Simulation summary

Crystal & Symmetry & System & Theory & Remark & Result \\
\hline
C & Fd-3m & B on C's site next to Si on C's site & DFT (r2SCAN) & - & (0/+) CTL above the VBM -0.07 eV; (-/0) CTL above the VBM 1.10 eV \\
orthorhombic MgNb2O6 & Pbcn & O monovacancy, Wyckoff 8d, x = 0.08, y = 0.12, z = 0.59 & hybrid DFT (HSE06) & further charges may be stable & (+/2+) CTL above the VBM 3.66 eV; (+/2+) CTL below the CBM 1.65 eV; (0/+) CTL above the VBM 4.08 eV; (0/+) CTL below the CBM 1.23 eV; (-/0) CTL above the VBM 4.13 eV; (-/0) CTL below the CBM 1.18 eV \\
orthorhombic MgSiAsP & I2_12_12_1 & Si monovacancy & r²SCAN with HSE06 band edges & further charges may be stable & (3-/2-) CTL above the VBM 1.83 eV; (3-/2-) CTL below the CBM 0.06 eV \\
monoclinic SrGa2O4 & P2_1/c & O monovacancy, reduced coordinates (0.45, 0.14, 0.47), position 4e & hybrid DFT (HSE06) & further charges may be stable & (0/2+) CTL above the VBM 2.36 eV; (0/2+) CTL below the CBM 2.21 eV \\
amorphous Al2O3 & - & Sn on Al's site, mean over sites & DFT (r2SCAN) & the same calculation in HSE06 failed its lab check; a learned potential made the glass & (0/+) CTL above the VBM 2.52 eV; (-/0) CTL above the VBM 2.19 eV; (-/+) CTL above the VBM 2.36 eV \\
monoclinic PdGeO4 & C2/m & F substituting for O, 4i position, fractional coordinates 0.11, 0, 0.38 & r²SCAN+rVV10 with HSE06 band edges & further charges may be stable & (0/+) CTL above the VBM 2.03 eV; (0/+) CTL below the CBM 1.08 eV \\
HfZrO4 & Pc & H at an interstitial site complexed with Ta substituting for Hf, alloy in an ordered configuration & hybrid DFT (HSE06) & some electrons of Ta_Hf–H_i(-3) may be the host's own; some electrons of Ta_Hf–H_i(-5) may be the host's own; Ta_Hf–H_i(-5) may not be converged & (5-/3-) CTL above the VBM 5.43 eV; (5-/3-) CTL below the CBM 0.15 eV \\
Mg3MoN4 & Pmn21 & N on Mo's site & hybrid DFT (HSE06) & - & (2+/3+) CTL above the VBM 1.10 eV; (2+/3+) CTL below the CBM 3.15 eV; (-/0) CTL above the VBM 2.54 eV; (-/0) CTL below the CBM 1.72 eV \\